Calculated properties

formula & space group & theory & remark & result \\
\hline
Cu3I2Cl & Cc & HSE06+D3 & - & conventional cell volume (24 atoms) 572.9 Å³; volume per atom 23.87 Å³ \\
Pb2AlTaO6 & Fm-3m & LDA & - & unit cell volume (40 atoms) 467.2 Å³ \\
LiMoF6 & R-3 & r2SCAN & - & cell volume (hexagonal axes) 308.2 Å³; number of atoms in the cell 24 \\
Co2UN2 & R-3m & r2SCAN & - & volume of the conventional unit cell (hexagonal axes, 30 atoms) 409.5 Å³ \\
YScH3 & Fd-3m & r2SCAN & - & volume of the conventional unit cell 988.8 Å³; number of atoms in the cell 80 \\
RuIr3 & Pmmm & LDA & - & cell volume (Z = 1) 54.25 Å³; volume per atom 13.56 Å³ \\
Sn3S4Se2 & P3m1 & LDA & - & unit cell volume 204.3 Å³; number of atoms in the cell 9; volume per atom 22.70 Å³ \\
Sr3Nb4O12 & Pmma & r2SCAN & - & unit cell volume 510.7 Å³; number of atoms in the cell 38; volume per atom 13.44 Å³ \\
lead aluminate (PbAl2O4) & P6322 & MS2 & - & unit cell volume 195.2 Å³; number of atoms in the cell 14 \\
Ir2CdAl & Cmmm & HSE06 & - & unit-cell volume 119.1 Å³; number of atoms in the cell 8; volume per atom 14.89 Å³ \\
titanium(II) sulfide (TiS) & I41md & PBEsol & - & unit cell volume (Z = 4) 114.5 Å³ \\
Lu4Pd2N & Fd-3m & r2SCAN & - & volume of the unit cell 2154 Å³; number of atoms in the cell 112 \\
CaSnS3 & Pnma & vdW-DF2 & - & unit cell volume 491.4 Å³; number of atoms in the cell 20; volume per atom 24.57 Å³ \\
Li2CrH4 & Imma & r2SCAN & - & unit-cell volume (28 atoms) 247.0 Å³ \\
NaCoPtO4 & Pmmn & r2SCAN & - & volume of the conventional unit cell (Z = 4) 333.5 Å³ \\
Zr2Nb3In & P4/mmm & r2SCAN & - & unit cell volume (6 atoms) 121.7 Å³ \\
Mg16Cr7N24Te & Pm & r2SCAN & - & cell volume 574.1 Å³; number of formula units Z 1 \\
Nb5Pb2Te2 & I4/mmm & r2SCAN+rVV10 & - & volume of the conventional unit cell 421.6 Å³; number of formula units Z 2 \\
ZrFe6Si6 & Cmmm & PBE & doubtful & cell volume V 324.1 Å³; number of atoms in the cell 26 \\
Li4AgBr5 & R3m & vdW-DF-C09 & - & unit cell volume (hexagonal axes) 786.4 Å³; number of formula units Z 3; volume per atom 26.21 Å³ \\
NiPtTe4 & P2/m & r2SCAN+rVV10 & - & conventional cell volume (Z = 1) 142.7 Å³ \\
K5Pd7Sc5Te19 & Pm & r2SCAN+rVV10 & - & cell volume (Z = 2) 2054 Å³ \\
niobia (Nb2O5) & I4/mmm & PBE & - & unit-cell volume 268.0 Å³; number of atoms in the cell 14 \\
elpasolite cesium lithium lanthanum chloride & - & CHGNet 0.3.0 (machine-learned potential) & - & unit cell volume 1282 Å³; number of formula units Z 4; volume per atom 32.04 Å³ \\
LaRh2Zn2B & P4/mmm & r2SCAN & - & cell volume (Z = 1) 98.32 Å³ \\
VPt4Ge3 & I4/mmm & SCAN & doubtful & unit-cell volume (Z = 2) 242.1 Å³; volume per atom 15.13 Å³ \\
Zn8TeSe7 & F-43m & HSE06 & - & unit cell volume (64 atoms) 1528 Å³; volume per atom 23.87 Å³ \\
SrSnNb2O6 & P4/mmm & vdW-DF-C09 & - & volume of the conventional unit cell 131.2 Å³; number of formula units Z 1 \\
ZnTiTeO6 & Cm & MACE-MPA-0 (machine-learned potential) & - & cell volume V (Z = 2) 221.4 Å³; volume per atom 12.30 Å³ \\
ZrNbC2 & P4/mmm & PBE+rVV10L & - & volume of the unit cell 48.41 Å³; number of atoms in the cell 4 \\
chalcopyrite silver aluminum disulfide & I-42d & PBE & - & cell volume 346.0 Å³; number of atoms in the cell 16 \\
Ba4Ag3Ge20 & Pm-3n & HSE06 & - & unit cell volume (Z = 2) 1294 Å³; volume per atom 23.97 Å³ \\